First-principles data

When K3Cu3P2 (space group R-3m) is calculated with DFT-r2SCAN, the d_NN(Cu–P) is 2.23 Å, the d_NN(K–P) is 3.29 Å and the K–K nearest-neighbor distance is 3.60 Å.
We ran r2SCAN+U on monoclinic Li2CrV3O8 (space group #15) and found that its d_NN(V–O) is 1.88 Å, its d_NN(Li–O) is 1.93 Å and its d_NN(Cr–O) is 1.98 Å.
We ran DFT-r2SCAN on NiCu4Au2 (space group I4/mmm) and found that its Cu–Cu nearest-neighbor distance is 2.57 Å and its d_NN(Ni–Au) is 2.57 Å.
We ran r2SCAN+rVV10 on orthorhombic Ca2As (space group #63) and found that its d_NN(Ca–As) is 2.94 Å.
We ran DFT-r2SCAN on tetragonal LaMg6Zn2 (space group #123) and found that its Zn–Zn nearest-neighbor distance is 2.42 Å, its d_NN(Mg–Zn) is 2.75 Å, its Mg–Mg nearest-neighbor distance is 3.14 Å and its d_NN(La–Zn) is 3.43 Å.
When RhPt5Zn4 (space group P4/mmm) is calculated with DFT-r2SCAN, the d_NN(Pt–Zn) is 2.66 Å and the d_NN(Rh–Pt) is 2.76 Å.
When monoclinic Sr4Cu2Al3 (space group #12) is calculated with DFT-r2SCAN, the d_NN(Cu–Al) is 2.55 Å, the d_NN(Sr–Cu) is 3.05 Å and the d_NN(Sr–Al) is 3.35 Å.
When rhombohedral Ca4Rh9Ga5 (space group #166) is calculated with DFT-r2SCAN, the d_NN(Rh–Ga) is 2.48 Å, the d_NN(Ca–Rh) is 3.05 Å and the d_NN(Ca–Ga) is 3.21 Å.